Calculated properties

r2SCAN meta-GGA predicts that Au<sub>3</sub>Na<sub>5</sub> in I4/mcm has a magnetic moment per atom of 0.00 Bohr magnetons per atom.
r2SCAN meta-GGA gives Co2ZnGe in Fm-3m a magnetic moment per atom of 0.00 Bohr magnetons per atom.
r2SCAN meta-GGA predicts that CPW<sub>3</sub> in Cmcm has a magnetic moment per atom of 0.00 Bohr magnetons per atom.
r2SCAN meta-GGA gives H<sub>4</sub>Ni<sub>4</sub>Sc in I4/m a magnetic moment per atom of 0.00 Bohr magnetons per atom.
r2SCAN meta-GGA predicts that Cu<sub>2</sub>MnSe<sub>4</sub>Sn in I-4 has a magnetic moment per atom of 0.00 Bohr magnetons per atom.
r2SCAN+rVV10 gives AgAlS<sub>4</sub>Sn in I-4 a magnetic moment per atom of 0.00 Bohr magnetons per atom.
r2SCAN+rVV10 predicts that S<sub>4</sub>SnSr<sub>3</sub> in Pm-3m has a magnetic moment per atom of 0.00 Bohr magnetons per atom.
r2SCAN+rVV10 predicts that CdCsSb in P-6m2 has a magnetic moment per atom of 0.00 Bohr magnetons per atom.
DFT (PBE) gives DyIr4B4 in P42/n (remark: 4f moments left out) a magnetic moment per atom of 0.00 Bohr magnetons per atom.
r2SCAN meta-GGA predicts that Ca<sub>3</sub>GeS<sub>2</sub>Se<sub>2</sub> in Cm has a magnetic moment per atom of 0.00 Bohr magnetons per atom.
r2SCAN meta-GGA gives BeLu<sub>2</sub>Zn in Fm-3m a magnetic moment per atom of 0.00 Bohr magnetons per atom.
rev-vdW-DF2 predicts that SnReSe4 in P2/m (remark: doubtful: the run may have ended in a false, metastable or unconverged electronic or spin state) has a magnetic moment per atom of 0.13 Bohr magnetons per atom.
r2SCAN meta-GGA gives Na<sub>3</sub>O<sub>4</sub>P in R3c a magnetic moment per atom of 0.00 Bohr magnetons per atom.
r2SCAN meta-GGA predicts that Ga<sub>8</sub>Np<sub>3</sub>Rh<sub>3</sub> in Imm2 has a magnetic moment per atom of 0.00 Bohr magnetons per atom.
DFT (PBEsol) gives the (10-10) surface of CoPd in R-3m (5.3 Å film) a magnetic moment per atom of 1.15 Bohr magnetons per atom.
r2SCAN+rVV10 gives cubic OSZr a magnetic moment per atom of 0.00 Bohr magnetons per atom.
r2SCAN meta-GGA predicts that La2Ni5B4 in C2/m has a magnetic moment per atom of 0.00 Bohr magnetons per atom.
HSE06+D3 gives CuI<sub>4</sub>Mo in Pmc2<sub>1</sub> a magnetic moment per atom of 0.00 Bohr magnetons per atom.
DFT (PBE) predicts that BrLa<sub>2</sub>Os<sub>2</sub> in R-3m has a magnetic moment per atom of 0.00 Bohr magnetons per atom.
r2SCAN+rVV10 gives Cl<sub>6</sub>Cs<sub>2</sub>LiV in Fm-3m a magnetic moment per atom of 0.00 Bohr magnetons per atom.
r2SCAN+rVV10 predicts that RbSbZn in P4/nmm has a magnetic moment per atom of 0.00 Bohr magnetons per atom.
HSE06 hybrid DFT predicts that Ba<sub>2</sub>CdO<sub>6</sub>W in I4/m has a magnetic moment per atom of 0.00 Bohr magnetons per atom.
HSE06 hybrid DFT gives Li4TcO5 in I4/m a magnetic moment per atom of 0.02 Bohr magnetons per atom.
r2SCAN+U predicts that K2NiO3 in C2/c has a magnetic moment per atom of 0.00 Bohr magnetons per atom.